CoAgTe$_{4}$ (cobalt silver telluride) (P2/m), under 1.5 GPa by DFT-PBEsol -> lowest zone-center optical phonon frequency (negative if imaginary) 68.27 cm^-1
AgGa$_{0.233}$Rh$_{0.767}$O$_{2}$ (R$\bar{3}$m), random alloy by DFT-r2SCAN -> E$_{f}$ -0.89 eV per atom
amorphous B55C33N12 at 3.109 g/cm³ by r2SCAN+rVV10 (remark: a learned potential made the glass; the glass is under strong stress) -> system pressure 28.4 GPa
intermetallic V$_{3}$Rh$_{2}$Ir$_{3}$ (Immm) by DFT-r2SCAN -> mean Bader basin volume V$_{Bader}$ of V 9.0 Å^3, mean Bader basin volume V$_{Bader}$ of Rh 14.5 Å^3, mean Bader basin volume V$_{Bader}$ of Ir 17.8 Å^3
K2Pu3O8(TeO3)2 (P-1) by DFT-r2SCAN -> hull distance 20 meV atom⁻¹, cohesive energy per atom 4.89 eV per atom, crystallographic density D$_{x}$ 6.04 g/cm^3, spin-orbit-corrected formation energy per atom -2.282 eV per atom
HfCuAl2 (Cmcm) by DFT-r2SCAN -> interband imaginary permittivity ε″ at 0.5 eV 47, interband imaginary permittivity ε″ at 0.75 eV 47, interband imaginary permittivity ε″ at 1 eV 36, interband imaginary permittivity ε″ at 1.25 eV 26, interband imaginary permittivity ε″ at 1.5 eV 23, interband imaginary permittivity ε″ at 2 eV 17
Ti2Te (Cmcm) by DFT-r2SCAN -> interband imaginary permittivity ε″ at 0.5 eV 45, interband imaginary permittivity ε″ at 0.75 eV 43, interband imaginary permittivity ε″ at 1 eV 36, interband imaginary permittivity ε″ at 1.25 eV 28, interband imaginary permittivity ε″ at 1.5 eV 26, interband imaginary permittivity ε″ at 2 eV 20
BaLaGe$_{2}$ (barium lanthanum germanide) (Cmcm) by DFT-r2SCAN -> mean Bader basin volume V$_{Bader}$ of Ba 32.7 Å^3, mean Bader basin volume V$_{Bader}$ of La 29.1 Å^3, mean Bader basin volume V$_{Bader}$ of Ge 30.3 Å^3
calcite-type indium borate, (10$\bar{1}$4) face by DFT-r2SCAN -> surface energy 0.92 J/m^2
CaRh3GaSi (P-6m2) by DFT-r2SCAN -> G-modulus 73.6 GPa, Young's modulus 190 GPa, Poisson coefficient 0.29, crystallographic density D$_{x}$ 7.44 g/cm^3, hydrostatic bulk modulus 148 GPa, universal anisotropy index (5G_V/G$_{R}$ + K$_{V}$/K$_{R}$ − 6) 0.17
intermetallic RhPd$_{2}$Cu$_{9}$ (P4/mmm) by DFT-r2SCAN -> per-atom electron population of the occupied Rh(4d) states 8.7, centre of gravity of the occupied Rh 4d states with respect to the Fermi energy -2.09 eV, per-atom electron population of the occupied Pd(4d) states 9.5, centre of gravity of the occupied Pd 4d states with respect to the Fermi energy -2.98 eV, per-atom electron population of the occupied Cu(3d) states 9.8, centre of gravity of the occupied Cu 3d states with respect to the Fermi energy -2.53 eV
MnRhZrO$_{5}$ (manganese rhodium zirconium oxide) (P2$_{1}$/c) by r2SCAN+U -> average volume per atom 10.8 Å³ per atom
Ti2TaMn2 (Cmcm) by DFT-r2SCAN -> principal EFG component V$_{zz}$ at the Ta site -9.21 ×10²¹ V/m², tantalum electric field gradient (EFG) asymmetry parameter 0.22, Ta NQCC (absolute value) 706 MHz, highest-frequency Ta NQR line 151 MHz
Li1 O8 Rh1 S2 (C2/m) by DFT-r2SCAN -> principal EFG component V$_{zz}$ at the Li site -0.149 ×10²¹ V/m², lithium electric field gradient (EFG) asymmetry parameter 0.02, Li NQCC (absolute value) 0.144 MHz, highest-frequency Li NQR line 0.072 MHz, principal EFG component V$_{zz}$ at the Rh site 1.98 ×10²¹ V/m², rhodium electric field gradient (EFG) asymmetry parameter 0.91
La2PtCuZn4 (Amm2) by optB86b-vdW (remark: doubtful: it includes the strain energy of another functional's geometry) -> E$_{f}$ -0.52 eV per atom
BaGeSe3 (Cmce) by r2SCAN+rVV10 -> specific isochoric heat capacity c$_{v}$ at T = 298 K 0.267 J/g·K